Li4AuCu3 in Pmm2 was studied in r²SCAN, where its unit cell volume (8 atoms) equals 112.0 Å³.

Within PET-OMAD-S+D3(BJ) (machine-learned potential), Li4BaBi2 in C2/m is found to have a unit cell volume of 329.3 Å³, a number of formula units Z of 2 and a volume per atom of 23.52 Å³.

Within r²SCAN, Si3Ge in Fmm2 is found to have a unit cell volume (16 atoms) of 349.6 Å³ and a volume per atom of 21.85 Å³.

Within PBEsol, TiAuIn in F-43m is found to have a unit cell volume of 244.0 Å³ and a number of formula units Z of 4.

Within PET-MAD-S 1.6 (machine-learned potential), GeSi5C6 in P-4m2 is found to have a unit cell volume of 127.3 Å³ and a number of atoms in the cell of 12.

Pt4Au in R-3m was studied in r²SCAN, where its unit cell volume (hexagonal axes) equals 235.5 Å³, its number of atoms in the cell equals 15 and its volume per atom equals 15.70 Å³.

ScRu6Ga5 in Cmmm was studied in r²SCAN, where its unit cell volume equals 334.6 Å³ and its number of atoms in the cell equals 24.

Sm2Pt2O7 in Fd-3m was studied in r²SCAN, where its unit cell volume equals 1105 Å³ and its number of atoms in the cell equals 88.

Within PBEsol, NaBaMgCu in P4/nmm is found to have a unit cell volume (8 atoms) of 241.3 Å³ and a volume per atom of 30.16 Å³.

Within HSE12s, NpMn2Ge2 in I4/mmm (remark: not the ground state; doubtful) is found to have a unit cell volume (10 atoms) of 202.0 Å³ and a volume per atom of 20.20 Å³.

Al5GaAs4Sb2 in P1 was studied in CHGNet 0.3.0 (machine-learned potential), where its unit cell volume equals 305.3 Å³ and its number of atoms in the cell equals 12.

W6Ge in P4/mmm was studied in r²SCAN, where its unit cell volume equals 439.6 Å³ and its number of atoms in the cell equals 28.

Within HSE06, KSCN in Pbcm is found to have a unit cell volume (16 atoms) of 351.2 Å³ and a volume per atom of 21.95 Å³.

Within PET-MAD-S 1.6 (machine-learned potential), Ta2W2C3Si in C2/m is found to have a unit cell volume (Z = 2) of 194.6 Å³.

Within PBE, Ni2SO in P4/mmm (remark: doubtful) is found to have a unit cell volume (Z = 1) of 45.23 Å³.

Within PET-OMAD-S (machine-learned potential), NbZr2TiSi8 in Amm2 is found to have a unit cell volume (24 atoms) of 366.6 Å³.

Au in Im-3m was studied in AM05, where its unit cell volume equals 34.35 Å³ and its number of atoms in the cell equals 2.

Within PBEsol, bismuth pyrotitanate in I-42d is found to have a unit cell volume (44 atoms) of 559.2 Å³.

Within HSE06, Ca3PdAs4 in Immm is found to have a unit cell volume of 390.6 Å³ and a number of atoms in the cell of 16.

GaTiSbO6 in P-421m was studied in r²SCANh, where its unit cell volume (18 atoms) equals 191.0 Å³ and its volume per atom equals 10.61 Å³.

InAlO3 in Cc was studied in PBE, where its unit cell volume equals 308.2 Å³ and its number of atoms in the cell equals 20.

In4AlPAs4 in Imm2 was studied in r²SCAN, where its unit cell volume equals 533.8 Å³ and its number of formula units Z equals 2.

Ti6AlGaN2 in Amm2 was studied in r²SCAN, where its unit cell volume (20 atoms) equals 274.3 Å³.

Within r²SCAN+rVV10, Mg2NiO3 in Immm is found to have a unit cell volume of 109.3 Å³ and a number of atoms in the cell of 12.